K4ICl3 [Pm-3m]; DFT-PBE; cell volume V: 292.5 Å³; number of formula units Z: 1
B1 cadmium(II) oxide; DFT-r2SCAN; unit cell volume (8 atoms): 105.4 Å³
Al4HgP4Te [R3m]; DFT-HSE06; unit cell volume (hexagonal axes): 682.6 Å³; number of formula units Z: 3
ReTaS3Te [P3m1]; rev-vdW-DF2; unit-cell volume: 117.4 Å³; number of atoms in the cell: 6; volume per atom: 19.57 Å³